DFT results

VK₂CsCl₆ in R3 | r2SCAN+U+rVV10 | μ0M: 0.073 T
V₃MnO₈ in Cm, at 300 K | r2SCAN+U | lattice thermal conductivity (κl) along [100]: 4.4 W/mK | lattice thermal conductivity κl in the b direction: 5.8 W/mK | phonon thermal conductivity parallel to c: 3.4 W/mK
cesium peroxide in Immm, substitutional N impurity at the O site (N_O), in the growth that favours it most | r2SCAN+rVV10 with HSE06 band edges | energy of formation for net charge +1 with the electron chemical potential at the VBM: 0.60 eV | energy of formation for net charge 0 with the electron chemical potential at the VBM: 1.33 eV | energy of formation for net charge -1 with the electron chemical potential at the VBM: 4.09 eV
Rh₆ScSb₄ in P6̄m2 | r2SCAN | first-neighbor distance r(Rh–Sb): 2.53 angstrom | first-neighbor distance r(Sc–Sb): 3.15 angstrom
amorphous Zr–Ta–Ge–O (19.3 at.% Zr, 7.4 at.% Ta, 5.5 at.% Ge and 67.9 at.% O) | r2SCAN+rVV10 (remark: a learned potential made the glass) | constant-volume specific heat (harmonic approximation, 100 K): 0.163 J/(g K) | constant-volume specific heat (harmonic approximation, 150 K): 0.250 J/(g K) | constant-volume specific heat (harmonic approximation, 200 K): 0.317 J/(g K) | constant-volume specific heat (harmonic approximation, 250 K): 0.368 J/(g K) | constant-volume specific heat (harmonic approximation, 300 K): 0.405 J/(g K) | constant-volume specific heat (harmonic approximation, 400 K): 0.453 J/(g K)
Ru₂Ga₂Cu₃CaO₁₂ in Pn3̄ | r2SCAN | m(Cu): -0.51 μ_B | m(Ru): 1.40 μ_B | m(O): 0.06 μ_B
half-Heusler BiNiSc, substitutional N impurity at the Bi site (N_Bi), in the growth that favours it most | r2SCAN with HSE06 band edges (remark: further charges may be stable) | midgap formation energy: 4.89 eV
La2Bi in I4/mmm | HSE06 | minimum optical phonon frequency ω_min at the Γ point (imaginary modes negative): 50.52 cm-1
Al₂Ba₆TeO₁₂ in Fmmm | r2SCAN+rVV10 | net magnetization: 0.00 Bohr magnetons per atom
Ta2BSb in P63/mmc | r2SCAN | asymmetry parameter of the electric field gradient at Sb: 0.00 | Sb quadrupolar coupling constant CQ (absolute value): 143 MHz | Sb NQR frequency ν_NQR (highest line): 43.0 MHz
Al₁₇ZnTiAs₁₉ in P1 | r2SCAN+rVV10 | calculated VBM–CBM gap: 1.15 eV
Fe3Rh3Pd2 in Immm | r2SCAN | electron occupation of the 3d subshell per iron atom: 6.4 | centre of gravity of the occupied Fe 3d states with respect to the Fermi energy: -4.05 eV | electron occupation of the 4d subshell per rhodium atom: 8.4 | centre of gravity of the occupied Rh 4d states with respect to the Fermi energy: -3.00 eV | electron occupation of the 4d subshell per palladium atom: 9.3 | centre of gravity of the occupied Pd 4d states with respect to the Fermi energy: -3.20 eV
ordered Hf₀.₅Ti₀.₅O₂ in P2/c, Ti self-interstitial (Tiᵢ), in the growth that favours it most | r2SCAN with HSE06 band edges (remark: further charges may be stable) | energy of formation for net charge +4 with the electron chemical potential at the VBM: -10.92 eV | energy of formation for net charge +3 with the electron chemical potential at the VBM: -7.67 eV | energy of formation for net charge +2 with the electron chemical potential at the VBM: -4.13 eV | energy of formation for net charge +1 with the electron chemical potential at the VBM: -0.36 eV | energy of formation for net charge 0 with the electron chemical potential at the VBM: 3.51 eV
Hf2Ti2VSe10 in C2/m, sheet, 1 layer | HSEsol (remark: doubtful: this k-mesh is coarse for a metal) | work function φ: 6.02 eV
Ti₃Sr₂O₈ in C2/m | r2SCAN | electron band mass: 2.70 m_e
Ni3Sn in P63/mmc, (10-10) surface, 9.1 Å film | HSE06 | work function φ: 4.41 eV